| Compound | Symmetry | Method | Result |
|---|---|---|---|
| CsMnCl3 | R-3m | r2SCAN+U | cell volume V (hexagonal axes) 1282 Å³; number of formula units Z 9 |
| orthorhombic HfNiSi3Ti | Amm2 | HSE06 | cell volume V 178.3 Å³; number of atoms in the cell 12; volume per atom 14.86 Å³ |
| tetragonal CoIn5Y | P4/mmm | r2SCAN | cell volume V (Z = 1) 153.9 Å³ |
| trigonal Cr6S | P-31m | HSE06 | cell volume V (Z = 1) 82.58 Å³ |
| monoclinic BiMnO3 (bismuth manganite) | C2/c | PBEsol | cell volume V 475.6 Å³; number of atoms in the cell 40 |
| hexagonal CaZnOS (calcium zinc oxysulfide) | P63mc | r2SCAN | cell volume V (Z = 2) 138.1 Å³ |
| orthorhombic As3Sb3Sn2 | Fmm2 | r2SCAN | cell volume V 859.3 Å³; number of formula units Z 4 |
| TiSiO4 | P21 | HSE06 | cell volume V (24 atoms) 435.0 Å³; volume per atom 18.13 Å³ |
| trigonal CoPd2Si6 | P-3m1 | PBEsol | cell volume V (9 atoms) 130.9 Å³ |
| monoclinic Bi2Cl8S2Zn3 | C2/m | PET-OMAD-S+D3(BJ) (machine-learned potential) | cell volume V (Z = 2) 671.9 Å³; volume per atom 22.40 Å³ |
| orthorhombic RuTiV2 | Immm | AM05 | cell volume V (Z = 2) 108.6 Å³ |
| cubic AlNiTiW | F-43m | HSE06 | cell volume V (16 atoms) 225.8 Å³; volume per atom 14.12 Å³ |
| InGaSe3 | C2/m | r2SCAN | cell volume V 500.3 Å³; number of atoms in the cell 20 |
| BiCu3S3 | P212121 | r2SCAN | cell volume V (28 atoms) 538.4 Å³ |
| triclinic Cs4Fe5Ge4O24Si3 | P-1 | r2SCAN+U | cell volume V 1389 Å³; number of formula units Z 2 |
| tetragonal Li3AsO4 (lithium arsenate) | I-42m | r2SCAN | cell volume V 165.6 Å³; number of atoms in the cell 16 |
| trigonal Mg6PtRh2 | P-3m1 | r2SCAN | cell volume V 149.4 Å³; number of formula units Z 1 |
| tetragonal In2LaZr | P4/mmm | r2SCAN | cell volume V 101.6 Å³; number of atoms in the cell 4 |
| monoclinic BaCaS3SeSr2 | Pm | optB88-vdW | cell volume V 230.9 Å³; number of atoms in the cell 8 |
| monoclinic N3Y2Zr | C2/m | r2SCAN | cell volume V 326.2 Å³; number of formula units Z 4 |
| SrBeAsH | P3m1 | MACE-MPA-0 (machine-learned potential) | cell volume V 65.61 Å³; number of formula units Z 1 |
| trigonal Al2NP | P3m1 | SevenNet-l3i5 (machine-learned potential) | cell volume V 58.77 Å³; number of atoms in the cell 4 |
| B3AsO6 | C2/c | r2SCAN | cell volume V (40 atoms) 408.8 Å³; volume per atom 10.22 Å³ |
| MoAu4 | I4/mmm | HSE06 | cell volume V 169.4 Å³; number of formula units Z 2 |
| elpasolite Cl6Cs2KSc | - | LDA | cell volume V (Z = 4) 1171 Å³; volume per atom 29.27 Å³ |
| Sc2SbS5 | P-1 | r2SCAN+rVV10 | cell volume V 362.1 Å³; number of atoms in the cell 16 |
| triclinic C8H6O4 | P-1 | r2SCAN+rVV10 | cell volume V 327.2 Å³; number of atoms in the cell 36 |
| monoclinic Ag5S6Sb | C2/m | r2SCAN | cell volume V (24 atoms) 465.1 Å³ |
| tetragonal AgReO4 (silver perrhenate) | I41/a | r2SCAN | cell volume V (24 atoms) 334.3 Å³ |
| orthorhombic TiW4 | Fmmm | PBEsol | cell volume V 313.8 Å³; number of atoms in the cell 20 |
| hexagonal PRhSr | P-6m2 | HISS | cell volume V 63.89 Å³; number of formula units Z 1 |
| orthorhombic CdSnAs2 (cadmium tin arsenide) | Ama2 | r2SCAN | cell volume V (Z = 8) 913.4 Å³; volume per atom 28.54 Å³ |